Nb2Cu3O8 [P-1, no. 2]; r²SCAN; bulk modulus 118 GPa
CrGaBiO6 [P42nm, no. 102]; r²SCAN; bulk modulus 203 GPa
AlZn2Pt4Y [R-3m, no. 166]; r²SCAN; bulk modulus 137 GPa
CaBaCsH3S [P4/nmm, no. 129]; r²SCAN; bulk modulus 26 GPa